Computed values

compound & symmetry & method & result \\
\hline
Al6 Cu1 Ni4 Pt1 & #6 & DFT-PBE & unit cell volume (12 atoms) 153.0 Å³ \\
Al1 F4 K1 & #119 & DFT-PBEsol & unit cell volume 186.4 Å³; number of formula units Z 2 \\
Br1 I1 Sr1 & #129 & r2SCAN+D3(BJ) & unit cell volume (6 atoms) 206.0 Å³ \\
In1 Pd1 Y1 & #189 & DFT-r2SCAN & cell volume V (9 atoms) 195.8 Å³ \\
Ni9Se2S4 & P321 & DFT-r2SCAN & unit cell volume 205.7 Å³; number of formula units Z 1 \\
Ge3 Pd1 Sr1 & #42 & DFT-PBEsol & unit cell volume 403.9 Å³; number of atoms in the cell 20 \\
B1 Br2 C2 La3 & #62 & DFT-r2SCAN & conventional cell volume (32 atoms) 713.6 Å³; volume per atom 22.30 Å³ \\
Ti2MoS4Se2 & P3m1 & rev-vdW-DF2 & unit cell volume 180.0 Å³; number of atoms in the cell 9 \\
Al19 Mn7 & #164 & DFT-r2SCAN & volume of the conventional unit cell (26 atoms) 384.3 Å³; volume per atom 14.78 Å³ \\
Re1 S3 Te1 W1 & #11 & r2SCAN+rVV10 & volume of the unit cell (Z = 2) 239.6 Å³ \\
O1 Ti6 & #163 & DFT-PBEsol & unit cell volume (Z = 2) 207.0 Å³ \\
Co3 Cu2 & #166 & EAM (force field) & conventional cell volume (hexagonal axes) 171.4 Å³; number of formula units Z 3 \\